Calculated properties

Compound, Symmetry, Case, Method, Remark, Result, experiment
Fe6CoRu, "R-3m, #166", -, r²SCAN, -, ρλ product along the least favorable axis 19.1 ×10⁻¹⁶ Ω m²; current spin polarisation P -46 %, -
SrAu2Bi, "Fm-3m, #225", -, r2SCAN+rVV10, -, unscreened Drude plasma energy 6.06 eV; position of the lowest plasmon resonance 7.83 eV; plasmonic FOM (−Re ε/Im ε) at 633 nm 1.0; fraction of incident sunlight absorbed by an opaque specimen 32 %; T_lum (film thickness 10 nm) 39 %; average interband dielectric loss factor ε″ over the 800–2500 nm band 31, -
AmAgZnP2, "P3m1, #156", -, r²SCAN, -, saturation magnetic polarisation Js 0.72 T; spin polarization at the Fermi level 79 %, -
3R-AgCrO2, -, at a temperature of 600 K, r2SCAN+U, -, median heat-carrier MFP 22 nm; median group velocity of heat-carrying phonons 4.4 km s⁻¹; thermal-conductivity-weighted median phonon lifetime 4.5 ps, -
BC2N(11-20) surface, "R3m, #160", -, r²SCAN, -, surface energy 4.3 J/m², -
Pb2(BO3)Br, "P321, #150", -, r²SCAN, signs depend on the cell's orientation, second-order nonlinear coefficient d11 -4.64 pm/V, -
CsCl-type CaO, -, under an applied pressure of 6 GPa, rSCAN, -, electron effective mass 0.59 m_e, "CaO (phase not stated) at ambient pressure: electron mass = 0.5 m_e (700 K, Hall mobility)"
Rb2TaTe3, "P-1, #2", -, r2SCAN+rVV10, -, V/N 41 Å³/atom, -